Calculated properties

r2SCAN predicts that NaTaB2O6 (Pmn2_1) has a unit cell volume of 263.4 Å³ and a number of formula units Z of 2.

PBEsol gives intermetallic MgHgCd (P4mm) a unit cell volume of 124.0 Å³ and a number of formula units Z of 2.

r2SCAN predicts that intermetallic Pd4Cu3Al (I4/mmm) has a unit cell volume (16 atoms) of 213.3 Å³ and a volume per atom of 13.33 Å³.

PBEsol gives intermetallic PtPd2Au (C2/m) (remark: doubtful: it relaxed to a cell whose proportions differ from the given one's by over 8%) a unit cell volume of 121.9 Å³, a number of formula units Z of 2 and a volume per atom of 15.23 Å³.

PET-OMAD-S+D3(BJ) (machine-learned potential) gives In6Te2Se3S (Cm) a unit cell volume of 694.0 Å³, a number of atoms in the cell of 24 and a volume per atom of 28.92 Å³.

MACE-MPA-0 (machine-learned potential) predicts that LaPbAlZrO6 (F-43m) has a unit cell volume (40 atoms) of 513.0 Å³.

PBE predicts that potassium lithium niobium selenide (KLiNb2Se6) (R32) has a unit cell volume (hexagonal axes, 30 atoms) of 747.2 Å³ and a volume per atom of 24.91 Å³.

r2SCAN+D3(BJ) predicts that intermetallic AuBi (Pmma) has a unit cell volume (Z = 4) of 195.4 Å³.